Computed values

According to MEAM (force field), Si3C5 [No. 215] has an energy of mixing from C and Si in the Fd-3m structure of -128.1 meV/atom.